tetragonal HfZrSi₂O₈ [I4̄m2]
functional: DFT-LDA
conventional cell volume: 254.3 Å³
number of formula units Z: 2

Tl4SiS4 [Cc]
functional: HSEsol
unit cell volume: 982.1 Å³
number of formula units Z: 4

tetragonal SrCaFe₂O₄ [I4/mmm]
functional: DFT (r2SCAN)
unit cell volume: 206.7 Å³
number of atoms in the cell: 16

NbCrF6 [P4/mmm]
functional: DFT (PBEsol)
remark: doubtful
volume of the unit cell (Z = 1): 128.6 Å³
volume per atom: 16.08 Å³

MgIn5Ga [Pbcm]
functional: DFT (r2SCAN)
cell volume: 684.6 Å³
number of formula units Z: 4

trigonal IrRuCu₂Al₄ [P3m1]
functional: HISS+SOC
unit-cell volume (8 atoms): 114.7 Å³

V2C [P-3m1]
functional: PET-MAD-S 1.6 (machine-learned potential)
unit cell volume (Z = 1): 32.25 Å³

monoclinic Cs₂Sr₂W₃O₁₂ [C2]
functional: DFT (r2SCAN)
unit cell volume (38 atoms): 758.1 Å³

Mg5PdAl3 [P-62m]
functional: DFT (r2SCAN)
unit cell volume (Z = 1): 171.6 Å³

W2CuAl5 [P4/mmm]
functional: DFT (PBEsol)
cell volume V (8 atoms): 115.3 Å³

monoclinic Ni₂Ti₃Cu₃Al₂ [Pm]
functional: EAM (force field)
cell volume V (Z = 1): 143.7 Å³

cubic CsSiI₃ [Pm3̄m]
functional: r2SCAN+rVV10
unit cell volume (5 atoms): 193.2 Å³

monoclinic Y₄Ni₂Ru₂Ga [Cm]
functional: MACE-MPA-0 (machine-learned potential)
cell volume (Z = 2): 367.0 Å³

cubic ZnTe [F4̄3m]
functional: DFT (PBEsol)
unit-cell volume: 223.5 Å³
number of atoms in the cell: 8

monoclinic CaMn₂Bi₂ [P2₁/m]
functional: DFT (PBEsol)
remark: not the ground state
unit cell volume (10 atoms): 234.6 Å³

tetragonal TlGaTe₂ [I4/mcm]
functional: DFT (PBEsol)
unit cell volume (Z = 4): 445.3 Å³

triclinic Ga₅Sb₃PAs [P1]
functional: DFT (PBE)
volume of the unit cell: 265.9 Å³
number of atoms in the cell: 10
volume per atom: 26.59 Å³

tetragonal Fe₁₃Co₃ [P4/mmm]
functional: DFT (r2SCAN)
cell volume V: 183.7 Å³
number of formula units Z: 1

tetragonal Mg₂Zr₂Sc [I4/mmm]
functional: DFT (r2SCAN)
volume of the unit cell (10 atoms): 227.9 Å³

monoclinic HgZn₃Se₂S₂ [C2]
functional: DFT (r2SCAN)
unit cell volume: 360.8 Å³
number of formula units Z: 2
volume per atom: 22.55 Å³

tetragonal Ba₂Ag₃InGe₄ [P4̄m2]
functional: DFT (r2SCAN)
unit cell volume: 237.5 Å³
number of formula units Z: 1
volume per atom: 23.75 Å³

trigonal Li₃LaSb₂ [P3̄m1]
functional: DFT (r2SCAN)
unit-cell volume (6 atoms): 139.4 Å³

orthorhombic Ho(TeO₃)Cl [Pnma]
functional: r2SCAN+rVV10
cell volume (Z = 4): 451.0 Å³

Ta5Mo3 [R32]
functional: PET-OMat-S (machine-learned potential)
cell volume V (hexagonal axes): 423.0 Å³
number of formula units Z: 3